First-principles data

Al3La2NO6 [P-42_1m, No. 113] | r²SCAN | bulk modulus: 136 GPa
CuMg5Y [P4/mmm, No. 123] | GGA-PBEsol | bulk modulus: 45 GPa
C3Y2Zr [I4/mmm, No. 139] | GGA-PBEsol | bulk modulus: 156 GPa
langasite-type BTGS | r²SCAN | bulk modulus: 101 GPa
BaHfMgSe4 [P4/nbm, No. 125] | GGA-PBEsol | bulk modulus: 26 GPa
In7S7Se2 [P3m1, No. 156] | r2SCAN+rVV10 | bulk modulus: 37 GPa
As2Te4Zr5 [C2/m, No. 12] | r2SCAN+rVV10 | bulk modulus: 78 GPa
CuNi2S4 [Fd-3m] | r²SCAN | bulk modulus: 111 GPa
Ag3TaTe4 [P-43m, No. 215] | r2SCAN+rVV10 | bulk modulus: 22 GPa
SeSnSr3 [Pm-3m, No. 221] | LDA | bulk modulus: 37 GPa
Ge2RuV5 [P-4m2, No. 115] | GGA-PBEsol | bulk modulus: 221 GPa
C2Nb2Sc [C2/c, No. 15] | r²SCAN | bulk modulus: 187 GPa